{"formula": "orthorhombic CrPt₂Si₃", "sg": "Pmc2₁", "xc": "r2SCAN", "energy above the convex hull [meV atom⁻¹]": 25, "cohesive energy [eV per atom]": 5.32, "N(EF) [per eV per atom]": 0.12, "unenhanced Sommerfeld coefficient γ [mJ/(mol K²)]": 1.68, "D_calc [g/cc]": 10.48, "formation energy E_f calculated with spin–orbit coupling (SOC) [eV per atom]": -0.498}
{"formula": "tetragonal Ba₂ScHO₃", "sg": "I4mm", "xc": "r2SCAN", "heat capacity Cv at 50 K [J/(mol K)]": 34.3, "heat capacity Cv at 100 K [J/(mol K)]": 71.4, "heat capacity Cv at 200 K [J/(mol K)]": 115.5, "heat capacity Cv at 298 K [J/(mol K)]": 138.6, "heat capacity Cv at 600 K [J/(mol K)]": 163.1, "heat capacity Cv at 1000 K [J/(mol K)]": 170.1}
{"formula": "trigonal Ti₃TaIn₂ (101̄0)", "sg": "P3̄m1", "case": "t_film = 12.1 Å", "xc": "PBEsol+DMFT", "electronic heat capacity coefficient [mJ/(mol K²)]": 18.492}
{"formula": "R-Nb₂O₅", "sg": "C2/m", "experiment": "Nb2O5 (high-temperature form, P2/m): standard entropy 32.8 cal/(mol K) (298 K)", "xc": "r²SCAN, harmonic", "upper edge divided by lower edge of the lowest-frequency gap in the r2SCAN phonon spectrum (set to 1 without a gap)": 1, "r2SCAN zero-point vibrational energy [meV atom⁻¹]": 70.6, "vib. entropy (298 K, r2SCAN) [J/(mol K)]": 131.6}